{"formula": "monoclinic CsF8OP", "sg": "No. 11", "xc": "r2SCAN+rVV10", "unit-cell volume [Å³]": 343.2, "number of atoms in the cell": 22}
{"formula": "Ca2LaTaO6", "sg": "C2/m", "xc": "SevenNet-0 (machine-learned potential)", "conventional cell volume (Z = 2) [Å³]": 291.4}
{"formula": "triclinic Cs3KLi4O4", "sg": "No. 1", "xc": "SevenNet-l3i5 (machine-learned potential)", "unit-cell volume (12 atoms) [Å³]": 309.2}
{"formula": "monoclinic Mo2Se4SnTe2", "sg": "No. 8", "xc": "r2SCAN+rVV10", "unit cell volume [Å³]": 438.6, "number of atoms in the cell": 18}
{"formula": "orthorhombic Ga4Sr3", "sg": "No. 71", "xc": "DFT-PBEsol", "conventional cell volume [Å³]": 391.3, "number of formula units Z": 2}
{"formula": "tetragonal Ga4NiZn", "sg": "No. 124", "xc": "DFT (r2SCAN)", "unit cell volume (Z = 2) [Å³]": 183.8, "volume per atom [Å³]": 15.32}
{"formula": "2H-tungsten disulfide", "xc": "r2SCAN+rVV10", "volume of the conventional unit cell [Å³]": 108.7, "number of atoms in the cell": 6}
{"formula": "HfZrTi2O8", "sg": "Pm", "xc": "SevenNet-l3i5 (machine-learned potential)", "unit cell volume [Å³]": 134.1, "number of formula units Z": 1}
{"formula": "MgBe3Te4", "sg": "I-42m", "xc": "DFT (r2SCAN)", "unit cell volume [Å³]": 403.2, "number of atoms in the cell": 16}
{"formula": "cubic Rh7Tl", "sg": "No. 225", "xc": "PET-OMat-S (machine-learned potential)", "cell volume V (Z = 4) [Å³]": 478.9}
{"formula": "cubic GeLi2Mg", "sg": "No. 225", "xc": "DFT (r2SCAN)", "unit-cell volume [Å³]": 250.2, "number of formula units Z": 4}
{"formula": "zinc selenide", "xc": "DFT (r2SCAN)", "cell volume [Å³]": 182.2, "number of atoms in the cell": 8}